DFT results

* ZrAgSi [P-6m2]: LDA+SOC D(E) averaged from about 0.2 eV below to about 0.2 eV above E<sub>F</sub> 0.527 states/eV per atom, Fermi-surface average of v<sub>F</sub> 2.781 10⁵ m/s
* TiSiO4 [I-4], -1.5% biaxial strain in the (001) plane: GW (G0W0@HSE06) (remark: doubtful: the result may owe much to the strain of another method's geometry) theoretical lowest direct bandgap 7.746 eV